| formula | symmetry | functional | result |
|---|---|---|---|
| CaSr2NAs | Imma | r2SCAN meta-GGA | volume of the unit cell (20 atoms) 494.6 Å³; volume per atom 24.73 Å³ |
| zinc-blende CdO | - | DFT-LDA | volume of the unit cell (Z = 4) 126.1 Å³ |